First-principles data

- MnFePt2 (space group P4/mmm): r2SCAN (remark: not the ground state) net magnetic moment 8.2 μB/formula unit
- hexagonal Zr2CuP2 (space group P6_3/mmc): PBEsol net magnetic moment 0.00 μB/formula unit
- tetragonal CrPd12In3 (space group P4/mmm): r2SCAN net magnetic moment 0.00 μB/formula unit
- rhombohedral Mn2CoGa (space group R-3m): PBE net magnetic moment 0.00 μB/formula unit
- trigonal Sr2AgHgSnSb (space group P3m1): r2SCAN+rVV10 net magnetic moment 0.00 μB/formula unit
- orthorhombic Sr11Sb10 (space group Immm): r2SCAN+rVV10 net magnetic moment 0.00 μB/formula unit
- tetragonal Pd4Pt (space group I4/m): r2SCAN net magnetic moment 2.19 μB/formula unit
- tetragonal MnAu2 (space group I4/mmm): r2SCAN net magnetic moment 4.21 μB/formula unit
- tetragonal Fe2GeSi (space group P4/mmm): r2SCAN net magnetic moment 0.00 μB/formula unit
- RuOsTe4 (space group P21/c): r2SCAN+rVV10 net magnetic moment 0.00 μB/formula unit
- orthorhombic Ru3Co2Cu (space group Amm2): r2SCAN (remark: another spin order may be lower) net magnetic moment 4.08 μB/formula unit
- rhombohedral Ca2RuCuO6 (space group R3): optB88-vdW (remark: another spin order may be lower) net magnetic moment 1.00 μB/formula unit
- β-ZnB4O7: r2SCAN+rVV10 net magnetic moment 0.00 μB/formula unit
- hexagonal CrIr3 (space group P-6m2): r2SCAN net magnetic moment 0.00 μB/formula unit
- Ca2NiCoN2 (space group P42/mnm): r2SCAN net magnetic moment 1.00 μB/formula unit
- orthorhombic Sc4GeS2 (space group Cmcm): r2SCAN net magnetic moment 0.00 μB/formula unit
- rhombohedral CuZnTeI (space group R3m): r2SCAN+rVV10 net magnetic moment 0.00 μB/formula unit
- orthorhombic CsPt9AgGeAs2 (space group Amm2): r2SCAN net magnetic moment 0.00 μB/formula unit
- orthorhombic Fe3B (space group Cmcm): r2SCAN net magnetic moment 7.25 μB/formula unit
- tetragonal La5V12Al14 (space group P-4m2): r2SCAN net magnetic moment 0.00 μB/formula unit
- monoclinic Ca2CuSnGeAs (space group P2_1/m): r2SCAN net magnetic moment 0.00 μB/formula unit
- hexagonal Cu2In2O5 (space group P6_3/mmc): RPBE (remark: another spin order may be lower) net magnetic moment 1.94 μB/formula unit
- cubic Cs2RbFeF6 (space group Fm-3m): HSE06 (remark: other calculations of this phase find no net moment) net magnetic moment 5.0 μB/formula unit
- rhombohedral CoNi2Al (space group R-3m): PBEsol+SOC (remark: another spin order may be lower) net magnetic moment 2.21 μB/formula unit